* amorphous Zr0.6Mg0.4O1.6: r2SCAN+rVV10 (remark: a learned potential made the glass) mean Born charge (Mg) 2.14 e, mean Born charge (O) -2.40 e, mean Born charge (Zr) 4.99 e
* K2MnSe6U2 [#12]: r2SCAN+rVV10 sizes of spin moments (with spin-orbit coupling, Mn) 4.44 μB, sizes of spin moments (with spin-orbit coupling, U) 1.92 μB, net spin moment (with spin-orbit coupling) 8.78 μB per formula unit
* Ag2RhY8 [#12]: DFT (r2SCAN) mean Bader basin volume (Y) 21.7 Å³, mean Bader basin volume (Rh) 44.0 Å³, mean Bader basin volume (Ag) 40.8 Å³
* La4IrSn3 [Pmm2]: DFT (r2SCAN) states at Fermi level with spin-orbit coupling 0.82 per eV per atom